{"compound": "U3Sr2Na2O12", "space_group": "R-3m, #166", "method": "r²SCAN", "conventional cell volume (hexagonal axes, Z = 3) [Å³]": 771.2, "volume per atom [Å³]": 13.53}
{"compound": "CuLa", "space_group": "P63/mmc, #194", "method": "MS-PBEl", "unit cell volume [Å³]": 100.4, "number of formula units Z": 2, "volume per atom [Å³]": 25.11}